Simulation summary

compound, symmetry, theory, result
BN2Sc, P3m1, DFT (PBEsol), unit cell volume (Z = 1) 39.97 Å³
intermetallic Ru2CoNi, R-3m, MACE-MPA-0 (machine-learned potential), "unit cell volume (hexagonal axes, 12 atoms) 151.0 Å³"